First-principles data

* MoSi5C6 [P3m1, no. 156]: PBEsol+DMFT γ 4.09 mJ/(mol K²)
* HfMn2AsP [P4/mmm, no. 123]: PBEsol+DMFT γ 12.470 mJ/(mol K²)